1. Ta5Ga3B (P63/mcm): DFT (r2SCAN) E_above_hull 0.0 meV atom⁻¹, cohesive energy per atom 6.55 eV per atom, electronic DOS g(EF) 0.24 per eV per atom, bare linear specific-heat coefficient γb 5.13 mJ/(mol K²), crystallographic density Dx 13.59 g/cc, SOC-corrected formation energy -0.506 eV per atom
2. ScFeNiSi2 (I-4m2): DFT (r2SCAN) E_above_hull 43 meV atom⁻¹, cohesive energy per atom 5.18 eV per atom, electronic DOS g(EF) 0.58 per eV per atom, bare linear specific-heat coefficient γb 6.85 mJ/(mol K²), crystallographic density Dx 5.14 g/cc
3. TiCrP (Pnma): DFT (r2SCAN) E_above_hull 0.0 meV atom⁻¹, cohesive energy per atom 4.80 eV per atom, electronic DOS g(EF) 0.27 per eV per atom, bare linear specific-heat coefficient γb 1.92 mJ/(mol K²), crystallographic density Dx 5.42 g/cc
4. Ni2Pt3 (P-1): DFT (r2SCAN) E_above_hull 40 meV atom⁻¹, cohesive energy per atom 5.36 eV per atom, electronic DOS g(EF) 0.83 per eV per atom, bare linear specific-heat coefficient γb 9.85 mJ/(mol K²), crystallographic density Dx 17.03 g/cc, SOC-corrected formation energy -0.079 eV per atom
5. MnPd14Zn (Amm2): DFT (r2SCAN) E_above_hull 34 meV atom⁻¹, cohesive energy per atom 4.04 eV per atom, electronic DOS g(EF) 1.06 per eV per atom, bare linear specific-heat coefficient γb 40.0 mJ/(mol K²), crystallographic density Dx 11.25 g/cc
6. CaLa2In (P4/mmm): DFT (r2SCAN) E_above_hull 94 meV atom⁻¹, cohesive energy per atom 3.42 eV per atom, electronic DOS g(EF) 0.87 per eV per atom, bare linear specific-heat coefficient γb 8.20 mJ/(mol K²), crystallographic density Dx 5.44 g/cc
7. Y3Os8B6 (Fmmm): DFT (r2SCAN) E_above_hull 60 meV atom⁻¹, cohesive energy per atom 7.15 eV per atom, electronic DOS g(EF) 0.63 per eV per atom, bare linear specific-heat coefficient γb 25.2 mJ/(mol K²), crystallographic density Dx 13.35 g/cc, SOC-corrected formation energy -0.415 eV per atom
8. Ti3ZnGa2 (P4/mmm): DFT (r2SCAN) E_above_hull 24 meV atom⁻¹, cohesive energy per atom 3.97 eV per atom, electronic DOS g(EF) 0.45 per eV per atom, bare linear specific-heat coefficient γb 6.30 mJ/(mol K²), crystallographic density Dx 6.23 g/cc
9. BaRhZn2Ge (P4/mmm): DFT (r2SCAN) E_above_hull 130 meV atom⁻¹, cohesive energy per atom 3.30 eV per atom, electronic DOS g(EF) 0.60 per eV per atom, bare linear specific-heat coefficient γb 7.05 mJ/(mol K²), crystallographic density Dx 6.53 g/cc
10. Ti2Ni2Pt2ZnAl (P-4m2): DFT (r2SCAN) E_above_hull 30 meV atom⁻¹, cohesive energy per atom 5.13 eV per atom, electronic DOS g(EF) 0.70 per eV per atom, bare linear specific-heat coefficient γb 13.12 mJ/(mol K²), crystallographic density Dx 10.46 g/cc, SOC-corrected formation energy -0.736 eV per atom
11. V3Cr2Au (P4/mmm): DFT (r2SCAN) E_above_hull 86 meV atom⁻¹, cohesive energy per atom 4.06 eV per atom, electronic DOS g(EF) 0.79 per eV per atom, bare linear specific-heat coefficient γb 11.22 mJ/(mol K²), crystallographic density Dx 9.02 g/cc, SOC-corrected formation energy -0.009 eV per atom
12. V4Cr2Mn3 (P-3m1): DFT (r2SCAN) E_above_hull 42 meV atom⁻¹, cohesive energy per atom 4.04 eV per atom, electronic DOS g(EF) 0.42 per eV per atom, bare linear specific-heat coefficient γb 9.00 mJ/(mol K²), crystallographic density Dx 6.74 g/cc
13. Ba4MgAu3 (Pmm2): DFT (r2SCAN) E_above_hull 46 meV atom⁻¹, cohesive energy per atom 3.10 eV per atom, electronic DOS g(EF) 0.72 per eV per atom, bare linear specific-heat coefficient γb 13.60 mJ/(mol K²), crystallographic density Dx 6.70 g/cc, SOC-corrected formation energy -0.582 eV per atom
14. TaFe2B (Cmcm): DFT (r2SCAN) E_above_hull 89 meV atom⁻¹, cohesive energy per atom 6.23 eV per atom, electronic DOS g(EF) 0.55 per eV per atom, bare linear specific-heat coefficient γb 5.16 mJ/(mol K²), crystallographic density Dx 11.39 g/cc, SOC-corrected formation energy -0.360 eV per atom
15. Mg2ZnAl3 (R-3m): DFT (r2SCAN) E_above_hull 24 meV atom⁻¹, cohesive energy per atom 2.64 eV per atom, electronic DOS g(EF) 0.42 per eV per atom, bare linear specific-heat coefficient γb 5.94 mJ/(mol K²), crystallographic density Dx 3.02 g/cc
16. Ag12Te6Se (R-3): DFT (r2SCAN) E_above_hull 46 meV atom⁻¹, cohesive energy per atom 2.72 eV per atom, electronic DOS g(EF) 0.46 per eV per atom, bare linear specific-heat coefficient γb 20.5 mJ/(mol K²), crystallographic density Dx 7.91 g/cc, SOC-corrected formation energy -0.055 eV per atom
17. Mg6Pd5Sb (Immm): DFT (r2SCAN) E_above_hull 66 meV atom⁻¹, cohesive energy per atom 3.39 eV per atom, electronic DOS g(EF) 0.29 per eV per atom, bare linear specific-heat coefficient γb 8.0 mJ/(mol K²), crystallographic density Dx 6.58 g/cc, SOC-corrected formation energy -0.614 eV per atom
18. Sc6Rh2O (P2_1/c): DFT (r2SCAN) E_above_hull 33 meV atom⁻¹, cohesive energy per atom 5.39 eV per atom, electronic DOS g(EF) 0.72 per eV per atom, bare linear specific-heat coefficient γb 15.21 mJ/(mol K²), crystallographic density Dx 4.95 g/cc
19. YMgRhPd (F-43m): DFT (r2SCAN) E_above_hull 51 meV atom⁻¹, cohesive energy per atom 4.59 eV per atom, electronic DOS g(EF) 0.50 per eV per atom, bare linear specific-heat coefficient γb 4.68 mJ/(mol K²), crystallographic density Dx 7.39 g/cc
20. LaCo3Ga2 (P6/mmm): DFT (r2SCAN) E_above_hull 158 meV atom⁻¹, cohesive energy per atom 4.22 eV per atom, electronic DOS g(EF) 0.71 per eV per atom, bare linear specific-heat coefficient γb 10.02 mJ/(mol K²), crystallographic density Dx 8.11 g/cc
21. Tl2CoF6 (C2/m): r2SCAN+U E_above_hull 160 meV atom⁻¹, electronic DOS g(EF) 0.25 per eV per atom, bare linear specific-heat coefficient γb 5.40 mJ/(mol K²), crystallographic density Dx 7.70 g/cc, SOC-corrected formation energy -1.944 eV per atom
22. NiHg4 (Im-3m): DFT (r2SCAN) E_above_hull 0.0 meV atom⁻¹, cohesive energy per atom 1.31 eV per atom, electronic DOS g(EF) 0.25 per eV per atom, bare linear specific-heat coefficient γb 2.95 mJ/(mol K²), crystallographic density Dx 12.76 g/cc, SOC-corrected formation energy -0.045 eV per atom; vs experiment: formation enthalpy -2.4 kcal/mol, or -0.0208 eV/atom
23. Ni7Pd (Fm-3m): DFT (r2SCAN) E_above_hull 41 meV atom⁻¹, cohesive energy per atom 4.55 eV per atom, electronic DOS g(EF) 1.27 per eV per atom, bare linear specific-heat coefficient γb 23.92 mJ/(mol K²), crystallographic density Dx 9.60 g/cc
24. Mn2Pd4GaSb (R-3m): DFT (r2SCAN) E_above_hull 44 meV atom⁻¹, cohesive energy per atom 4.04 eV per atom, electronic DOS g(EF) 0.38 per eV per atom, bare linear specific-heat coefficient γb 7.20 mJ/(mol K²), crystallographic density Dx 9.63 g/cc, SOC-corrected formation energy -0.508 eV per atom